First-principles data

Au(001) in contact with calcite-type MgCO3(10−14)
functional: r2SCAN+rVV10 with HSE06 band edges
n-type SBH: 3.30 eV

PbMnPuO5 in C2/c
functional: r2SCAN+U
effective density of states in the valence band at 300 K: 2e+20 cm^-3
valence-band separation Ev1 − Ev2 within the VBM spin channel: 0.00 eV
energy separation between the spin-up and spin-down valence-band maxima: 1.20 eV

La12V6Sn intermetallic in R-3
functional: DFT-r2SCAN
B0: 34 GPa

silver tin telluride Ag2SnTe3 in Cc
functional: r2SCAN+rVV10
E_f: -0.12 eV per atom

V4MnRu5 intermetallic in P4/mmm
functional: r2SCAN + spin-orbit coupling
magnetocrystalline anisotropy energy per unit volume: -0.50 MJ/m³
magnetocrystalline anisotropy energy: -0.14 meV per magnetic atom
spin contribution to the magnetization: 0.52 T

Ca3CuNi2N3 in Cccm, double counting: fixed, bands: r2scan, kelvin: 600
functional: r2SCAN+DMFT at 600 K with a fixed double counting
proportion of states on the magnetic ions at the poorer edge of the DMFT band gap, defined as 0 if the gap is absent or set by a broad band: 0.00 %

Mg2VPd9 intermetallic in P4/mmm
functional: DFT-r2SCAN
ρλ along the worst axis: 27.1 ×10⁻¹⁶ Ω m²

fluorite-type PtSn2
functional: DFT-r2SCAN
N(E) within ~0.2 eV of EF: 0.317 states/eV per atom
avg. Fermi velocity vF: 9.327 10⁵ m/s
GH: 27.57 GPa
polycrystalline Young's modulus (Hill): 76.06 GPa
C11: 149.3 GPa
C12: 83.30 GPa